- scheelite GeO$_4$Zr: r²SCAN static k value 17.1
- ordered ZnS$_{0.5}$Te$_{0.5}$ (P$\bar{4}$m2, no. 115), -3% biaxial strain in (001), no Poisson relaxation: GGA-PBE (remark: doubtful) static k value 10.5
- ordered Mg$_{0.75}$Zn$_{0.25}$Se (Cm, no. 8): GGA-PBEsol static k value 8.0
- Al$_2$P$_4$SiZn (P222$_1$, no. 17): r²SCAN+rVV10 static k value 10.2
- InN$_4$Sc$_2$Y (I$\bar{4}$m2, no. 119): GGA-PBEsol (remark: doubtful) static k value 72.2
- BrCl$_2$GeTl (Cm, no. 8): r²SCAN+rVV10 static k value 26.7
- Au$_3$NaTe$_2$ (R$\bar{3}$m, no. 166): r²SCAN static k value 12.2
- ordered CuIn$_{0.5}$Ga$_{0.5}$O$_2$ (P$\bar{3}$m1, no. 164): GGA-PBEsol (remark: doubtful) static k value 10.1
- α-TeO2 (P41212): r²SCAN static k value 21.1 [measured: static permittivity 23.4 (single crystal, 298 K)]
- Ca2Ti3O8 (C2/m): r²SCAN static k value 44.9
- I$_6$Pb$_2$Sr (P$\bar{3}$1m, no. 162): r²SCAN+rVV10 static k value 11.1
- w-BN (P63mc), +1% uniaxial strain along [0001]: PBE+D3(BJ) static k value 6.9 [measured: unstrained BN (phase not stated): static permittivity 7.1]